Simulation summary

[r²SCAN] Sr3Ta2O7 [Cmcm]: net moment = 0.00 μB/formula unit
[r²SCAN] CaGeSe2 [R-3m]: net moment = 0.00 μB/formula unit
[r²SCAN] Sc2NH [R-3m] (remark: the magnetic order is undecided): net moment = 0.47 μB/formula unit
[r2SCAN+rVV10] Cs2BiSbSe4 [P2_1]: net moment = 0.00 μB/formula unit
[r²SCAN] PaBN [Cmcm]: net moment = 0.00 μB/formula unit
[HSE06+D3] Bi2OS2 [P4/nmm]: net moment = 0.00 μB/formula unit
[r²SCAN] LaRhTe [R3m]: net moment = 0.00 μB/formula unit
[HSE06] Hf2CoMg [F-43m] (remark: another spin order may be lower): net moment = 1.00 μB/formula unit
[PBE+U] AgFeZrF7 [Cmcm] (remark: another spin order may be lower): net moment = 4.0 μB/formula unit
[r²SCAN] Sr6ZnRu2O12 [C2/m]: net moment = 0.00 μB/formula unit
[r2SCAN+rVV10] TlUH2Cl8 [P-1]: net moment = 1.00 μB/formula unit
[AM05] D03 Mn3Si: net moment = 1.13 μB/formula unit
[r²SCAN] Sc2Cr4Ge3C3 [C2/c]: net moment = 0.00 μB/formula unit
[r²SCAN] Fe2CoPt [Fm-3m]: net moment = 8.87 μB/formula unit
[r²SCAN] LaPd2Al3 [P6/mmm]: net moment = 0.00 μB/formula unit
[HSE06] SrO [P63/mmc]: net moment = 0.00 μB/formula unit
[GGA-PBE] CuVS2 [P-3m1] (remark: not the ground state): net moment = 1.98 μB/formula unit
[GGA-PBEsol] SrIn3 [P6_3/mmc]: net moment = 0.00 μB/formula unit
[r²SCAN] Sc3GaO6 [P1]: net moment = 0.00 μB/formula unit
[r2SCAN+rVV10] GeSb2S4 [R3m]: net moment = 0.00 μB/formula unit
[r²SCAN] Pu2C3-type Th2C3: net moment = 0.00 μB/formula unit
[r2SCAN+D4] LuCdCBr [P-3m1]: net moment = 0.00 μB/formula unit
[r2SCAN+rVV10] C4H7CuNO5 [P2_1/c]: net moment = 1.00 μB/formula unit
[HSEsol] CuZn2Te2I [P3m1]: net moment = 0.00 μB/formula unit
[r2SCANh] Mg15BAsS15 [R3m]: net moment = 0.00 μB/formula unit
[r²SCAN] Ca3Au2Zn2P4 [P-3m1]: net moment = 0.00 μB/formula unit
[r²SCAN] La4CuFeO8 [Cmmm] (remark: another spin order may be lower): net moment = 3.49 μB/formula unit
[r²SCAN] epsilon-Fe3C: net moment = 6.98 μB/formula unit
[r²SCAN] stannite-type CuMn2InSe4 [I-42m]: net moment = 0.00 μB/formula unit
[GGA-PBE] Th2Sn [I4/mcm]: net moment = 0.00 μB/formula unit
[r2SCAN+rVV10] Cs2NiF6 [Fm-3m]: net moment = 0.00 μB/formula unit
[r²SCAN] Ba16PrAg8Sc7O32 [I4/mmm] (remark: 4f moments left out): net moment = 0.00 μB/formula unit